{"compound": "USe2I2", "space_group": "No. 2", "method": "r²SCAN+rVV10", "hole mass (at 13° from [1−1−1]) [m_e]": 24, "hole mass (at 16° from [1−11]) [m_e]": 27}
{"compound": "ZrTiS4", "space_group": "P2/m", "method": "r²SCAN+rVV10", "hole mass (along c) [m_e]": 0.27, "hole mass (along b) [m_e]": 2.5, "hole mass (along a) [m_e]": 2.5}
{"compound": "Cs3AcU2Se6", "space_group": "No. 12", "method": "r²SCAN+rVV10", "hole mass (along b) [m_e]": 5.1, "hole mass (along a) [m_e]": 5.3}
{"compound": "Rb3MgMn2F9", "space_group": "P-3m1", "method": "r²SCAN+U", "hole mass (in the ab plane) [m_e]": 20}
{"compound": "barium thioaluminate", "space_group": "No. 97", "method": "r²SCAN+rVV10", "hole mass (in the ab plane) [m_e]": 2.2, "hole mass (along c) [m_e]": 1.7}
{"compound": "Ca2InSbO6", "space_group": "P21/c", "method": "r²SCAN", "hole mass (at 12° from the normal to the bc plane) [m_e]": 4.5, "hole mass (along b) [m_e]": 5.3, "hole mass (at 12° from c) [m_e]": 7.1}
{"compound": "NaAg2GaF8", "space_group": "No. 12", "method": "r²SCAN", "hole mass (along b) [m_e]": 2.4, "hole mass (along c) [m_e]": 8.4, "hole mass (normal to the bc plane) [m_e]": 32}
{"compound": "Cs2PdBr2F2", "space_group": "Pmm2", "method": "r²SCAN+rVV10", "hole mass (along a) [m_e]": 2.1, "hole mass (along b) [m_e]": 12}
{"compound": "CaBeB2O5", "space_group": "No. 14", "method": "r²SCAN", "hole mass (along b) [m_e]": 4.5, "hole mass (along a) [m_e]": 5.9, "hole mass (normal to the ab plane) [m_e]": 47}
{"compound": "manganese metavanadate", "space_group": "No. 15", "method": "r²SCAN+U", "hole mass (at 2° from [10−1]) [m_e]": 4.7, "hole mass (along b) [m_e]": 9.8, "hole mass (at 26° from the normal to the ab plane) [m_e]": 10}
{"compound": "potassium pentadecaphosphide", "space_group": "No. 2", "method": "r²SCAN+rVV10", "hole mass (at 7° from [1−10]) [m_e]": 1.7, "hole mass (at 11° from [111]) [m_e]": 5.4, "hole mass (at 13° from [10−1]) [m_e]": 11}
{"compound": "AuNpO5", "space_group": "No. 12", "method": "r²SCAN", "hole mass (at 4° from a) [m_e]": 0.93, "hole mass (along b) [m_e]": 0.98, "hole mass (at 4° from the normal to the ab plane) [m_e]": 8.6}
{"compound": "Al3O4F", "space_group": "No. 9", "method": "r²SCAN", "hole mass (at 2° from [101]) [m_e]": 2.0, "hole mass (at 20° from [10−1]) [m_e]": 4.6, "hole mass (along b) [m_e]": 8.3}
{"compound": "NaPb2BiBr8", "space_group": "No. 10", "method": "r²SCAN+rVV10", "hole mass (at 21° from c) [m_e]": 0.70, "hole mass (along b) [m_e]": 0.89, "hole mass (at 21° from the normal to the bc plane) [m_e]": 2.1}
{"compound": "RbAg2AsS4", "space_group": "No. 23", "method": "r²SCAN+rVV10", "hole mass (along a) [m_e]": 0.42, "hole mass (along b) [m_e]": 0.47, "hole mass (along c) [m_e]": 0.68}
{"compound": "Rb2AgBrCl6", "space_group": "No. 139", "method": "r²SCAN+rVV10", "hole mass (in the ab plane) [m_e]": 0.12, "hole mass (along c) [m_e]": 0.62}
{"compound": "ordered TiBr0.5Cl1.5", "space_group": "No. 31", "method": "r²SCAN+U+rVV10", "hole mass (along a) [m_e]": 6.0, "hole mass (along b) [m_e]": 7.4}
{"compound": "SrFeF6", "space_group": "No. 2", "method": "r²SCAN+U", "hole mass (at 10° from [011]) [m_e]": 1.2, "hole mass (at 23° from [1−11]) [m_e]": 4.0}
{"compound": "ZnCr2VO6", "space_group": "No. 1", "method": "r²SCAN+U", "hole mass (at 8° from c) [m_e]": 2.3, "hole mass (at 5° from the normal to the ac plane) [m_e]": 13, "hole mass (at 28° from [101]) [m_e]": 29}
{"compound": "C18H24CuN6O10", "space_group": "No. 2", "method": "r²SCAN+rVV10", "hole mass (at 2° from a) [m_e]": 27}
{"compound": "alpha-Zr(HPO4)2·H2O", "method": "r²SCAN+rVV10", "hole mass (along b) [m_e]": 2.9, "hole mass (at 10° from a) [m_e]": 45}
{"compound": "CdHfTeO6", "space_group": "No. 163", "method": "r²SCAN", "hole mass (in the ab plane) [m_e]": 2.5, "hole mass (along c) [m_e]": 3.4}
{"compound": "Ba2NiTe4O10Cl2", "space_group": "No. 2", "method": "r²SCAN+U", "hole mass (at 3° from [11−1]) [m_e]": 14, "hole mass (at 11° from [1−10]) [m_e]": 37}
{"compound": "NaDyTe2", "space_group": "No. 166", "method": "r²SCAN+rVV10", "hole mass (in the ab plane) [m_e]": 0.37, "hole mass (along c) [m_e]": 2.4}